AuGeSe$_3$ in C2/m | r²SCAN+rVV10 | occupied Se 4p band center relative to the Fermi level: -3.62 eV